Computed values

compound & space group & method & result \\
\hline
MgGa2SiN4 & I-42m & HSE & unit cell volume 174.9 Å³; number of atoms in the cell 16 \\
cadmium metaarsenate & P3̄1m & r²SCAN & cell volume V (9 atoms) 99.72 Å³ \\
SrSn2 & P63mc & r²SCAN & cell volume V 203.3 Å³; number of atoms in the cell 6; volume per atom 33.88 Å³ \\
Mg₃RhGa₂ & Immm & r2SCAN+SOC & cell volume 214.2 Å³; number of atoms in the cell 12; volume per atom 17.85 Å³ \\
BiZn2VO6 & P-1 & r²SCAN & cell volume (Z = 2) 259.8 Å³ \\
Zn3Se2Te & P-3m1 & PET-OMat-S (machine-learned potential) & unit cell volume 125.9 Å³; number of atoms in the cell 6 \\
MgCd₄BeS₃Te₃ & Cm & GGA-PBEsol & conventional cell volume (24 atoms) 639.6 Å³ \\
CoPtGeSi & Pmn2₁ & SevenNet-0 (machine-learned potential) & unit cell volume 113.9 Å³; number of formula units Z 2 \\
cadmium telluromolybdate & P4̄2₁m & revTPSS & unit-cell volume (18 atoms) 255.4 Å³ \\
FeSi-type PdGa & - & r²SCAN & conventional cell volume (Z = 4) 118.0 Å³ \\
TaWCP & P3m1 & PET-OMAD-S (machine-learned potential) & conventional cell volume 63.10 Å³; number of atoms in the cell 4 \\
Ba₂YGaTe₅ & Cmc2₁ & vdW-DF-cx & volume of the conventional unit cell 1237 Å³; number of formula units Z 4 \\
BeCu₂PbTe₄ & I4̄ & PET-MAD-S 1.6 (machine-learned potential) & conventional cell volume (16 atoms) 449.0 Å³ \\
C8H18N4O6 & P21/c & r2SCAN+rVV10 & unit-cell volume 573.2 Å³; number of formula units Z 2 \\
Pa₂S₅ & C2/c & r²SCAN & volume of the conventional unit cell (Z = 4) 616.6 Å³ \\
α-cristobalite silicon(IV) oxide & - & MACE-MPA-0+D3(BJ) (machine-learned potential) & volume of the unit cell (Z = 4) 168.1 Å³ \\